formula; space group; theory; remark; result
GaCuPdBa; R3m, no. 160; AM05; -; "volume of the unit cell (hexagonal axes) 273.1 Å³; number of formula units Z 3"
Sr2LiIO6; C2/m, no. 12; r2SCAN; -; "conventional cell volume (20 atoms) 248.4 Å³; volume per atom 12.42 Å³"
YbNdSe3; Cmcm, no. 63; r2SCAN+rVV10; -; "cell volume V (20 atoms) 522.4 Å³; volume per atom 26.12 Å³"
Bi2CaLi2; P-3m1, no. 164; r2SCAN; -; "unit cell volume (5 atoms) 138.1 Å³; volume per atom 27.61 Å³"
Bi2O3; P42/mcm, no. 132; r2SCAN; -; "cell volume 168.6 Å³; number of atoms in the cell 10; volume per atom 16.86 Å³"
Ir4Fe11Mn; Pm-3m, no. 221; PBEsol; -; cell volume V (Z = 1) 195.8 Å³
Sn3Pt2; R-3c, no. 167; r2SCAN; -; unit cell volume (hexagonal axes, 30 atoms) 688.1 Å³
Ca2PdPtH8; C2/m; PET-MAD-S 1.6 (machine-learned potential); -; "volume of the conventional unit cell 258.3 Å³; number of atoms in the cell 24"
Eu4PdGa12; Im-3m; PBE+U; -; "volume of the conventional unit cell 709.6 Å³; number of atoms in the cell 34; volume per atom 20.87 Å³"
ScTlFr2Br6; Fm-3m, no. 225; r2SCAN+rVV10; -; conventional cell volume (40 atoms) 1523 Å³
GaInSeTe; R3m, no. 160; SevenNet-0+D3(BJ) (machine-learned potential); -; "conventional cell volume (hexagonal axes) 351.8 Å³; number of formula units Z 3"
Fe2Na2OS2; I4/mmm, no. 139; r2SCAN+rVV10; -; unit cell volume (Z = 2) 222.5 Å³
Ca3Se2Te; P-3m1, no. 164; SOGGA; -; "volume of the unit cell 162.0 Å³; number of atoms in the cell 6; volume per atom 26.99 Å³"
CuIrRuNb; Pmmm, no. 47; PBEsol; -; "volume of the conventional unit cell (Z = 1) 55.78 Å³; volume per atom 13.94 Å³"
Ti4N3; I4/mmm, no. 139; r2SCAN; -; volume of the unit cell (Z = 2) 150.5 Å³
GaH3; Immm, no. 71; r2SCAN+D3(BJ); -; "volume of the unit cell (8 atoms) 72.17 Å³; volume per atom 9.021 Å³"
TeBr; C2/m; optB86b-vdW; -; "unit cell volume (Z = 8) 524.3 Å³; volume per atom 32.77 Å³"
IrRbF6; R-3, no. 148; r2SCAN; -; "volume of the unit cell (hexagonal axes) 378.7 Å³; number of formula units Z 3"
Bi3Sn; Pmm2, no. 25; MACE-MPA-0 (machine-learned potential); doubtful: it relaxed to a cell whose proportions differ from the given one's by over 8%; "unit cell volume 136.2 Å³; number of atoms in the cell 4; volume per atom 34.05 Å³"
PdSbO4; P21212, no. 18; r2SCAN; -; "cell volume 137.3 Å³; number of formula units Z 2"
PtYGd; Pnma, no. 62; r2SCAN+rVV10; -; cell volume (Z = 4) 300.2 Å³
Ag3Au; Cmmm, no. 65; EAM (force field); -; "cell volume V (8 atoms) 134.7 Å³; volume per atom 16.84 Å³"
Ta3HfC2N2; P3m1, no. 156; SevenNet-l3i5 (machine-learned potential); -; "volume of the conventional unit cell 93.45 Å³; number of formula units Z 1; volume per atom 11.68 Å³"
Cu2RaTe2; Pnma, no. 62; r2SCAN+rVV10; -; "conventional cell volume 525.8 Å³; number of atoms in the cell 20"
Al4AsSbBi2; P2/m, no. 10; LDA; -; "unit cell volume 180.1 Å³; number of formula units Z 1; volume per atom 22.52 Å³"
TaZrC; P21/m, no. 11; vdW-DF2; -; cell volume V (6 atoms) 96.97 Å³
ZnFe5O8; Cm, no. 8; PBE+U; -; "cell volume V 311.4 Å³; number of formula units Z 2"
BaSrZrSnO6; P42/mmc; MACE-MPA-0 (machine-learned potential); -; "unit cell volume 293.7 Å³; number of formula units Z 2"
YSc2N3; P-3m1; PBEsol; -; "cell volume V 73.24 Å³; number of formula units Z 1; volume per atom 12.21 Å³"
La6GeSb2; Amm2, no. 38; SevenNet-0 (machine-learned potential); doubtful; "volume of the unit cell (18 atoms) 585.3 Å³; volume per atom 32.51 Å³"
Au2CuAl; P4/mmm; r2SCAN; -; "unit cell volume 60.73 Å³; number of atoms in the cell 4"
stannite Cu2CdGeSe4; I-42m; HSE06; -; "unit cell volume 374.6 Å³; number of formula units Z 2"